DFT results

LaNiPdGa [#160] was studied in r2SCAN (remark: metallic, and in good metals electrons carry most of the heat), where its B/G equals 3.15, its speed of sound (longitudinal) equals 4.03 km s⁻¹, its vt equals 1.90 km s⁻¹, its vm equals 2.14 km s⁻¹, its Debye characteristic temperature equals 237 K and its minimum lattice thermal conductivity equals 0.60 W m-1 K-1.